DFT results

Ni2ZrAl (Fm-3m) by PET-OMATPES (a learned potential that was trained on r2SCAN), at its own relaxed structure and not DFT's -> cell volume V (16 atoms) 224.8 Å³